DFT results

| formula | symmetry | method | result |
|---|---|---|---|
| Y3PdAg2 | P4/mmm, No. 123 | r2SCAN+SOC | volume of the unit cell 137.9 Å³; number of atoms in the cell 6; volume per atom 22.98 Å³ |
| ZnIn3PTeSe3 | P1, No. 1 | BEEF-vdW | volume of the unit cell 269.1 Å³; number of atoms in the cell 9; volume per atom 29.90 Å³ |
| KBiCuBr6 | C2, No. 5 | r2SCAN+U+rVV10 | volume of the unit cell 599.2 Å³; number of formula units Z 2; volume per atom 33.29 Å³ |
| NbWAl | Imma, No. 74 | HSE06 hybrid DFT | volume of the unit cell (12 atoms) 197.0 Å³; volume per atom 16.42 Å³ |
| B2 TiRu | Pm-3m | vdW-DF3-opt2 | volume of the unit cell (2 atoms) 28.65 Å³; volume per atom 14.33 Å³ |
| Au3Zn | Cmce, No. 64 | DFT (PBE) | volume of the unit cell (Z = 8) 547.5 Å³ |
| Ag4Zn5Al | P4/mmm | r2SCAN meta-GGA | volume of the unit cell (Z = 1) 155.7 Å³; volume per atom 15.57 Å³ |
| Nowotny–Juza LiMgAs | - | r2SCAN meta-GGA | volume of the unit cell (12 atoms) 234.2 Å³ |
| AgMg2AlTe4 | Pmn2_1, No. 31 | HSE06+D3 | volume of the unit cell 490.7 Å³; number of formula units Z 2 |
| Zr3PN6 | Cmc21 | r2SCAN meta-GGA | volume of the unit cell 464.0 Å³; number of formula units Z 4 |
| RbAsF6 | Fm-3m, No. 225 | PBE0 | volume of the unit cell 761.9 Å³; number of formula units Z 4 |
| ZrAgZn | P-62m, No. 189 | DFT (PBEsol) | volume of the unit cell (9 atoms) 160.1 Å³ |
| CuPtF6 | P-1, No. 2 | HSE06 hybrid DFT | volume of the unit cell (Z = 1) 102.3 Å³ |
| Ba2Ag | I4/mmm | HISS | volume of the unit cell 273.8 Å³; number of formula units Z 2; volume per atom 45.63 Å³ |
| cubic SrTiO3 | Pm-3m, No. 221 | DFT (PBE) | volume of the unit cell 61.55 Å³; number of formula units Z 1; volume per atom 12.31 Å³ |
| Co2PtNi | Pmmm, No. 47 | r2SCAN meta-GGA | volume of the unit cell (4 atoms) 48.28 Å³ |